DFT results

PdGa5 (I4/mcm) was studied in DFT (r2SCAN), where its number of electrons in occupied 4d states per Pd atom equals 9.2, its DOS-weighted average of E − EF over occupied Pd 4d states equals -4.42 eV, its number of electrons in occupied 4s states per Ga atom equals 1.1, its DOS-weighted average of E − EF over occupied Ga 4s states equals -6.11 eV, its number of electrons in occupied 4p states per Ga atom equals 1.9 and its DOS-weighted average of E − EF over occupied Ga 4p states equals -4.18 eV. TiPd5In4 (P4/mmm) was studied in DFT (r2SCAN), where its number of electrons in occupied 5p states per In atom equals 2.1 and its DOS-weighted average of E − EF over occupied In 5p states equals -3.78 eV.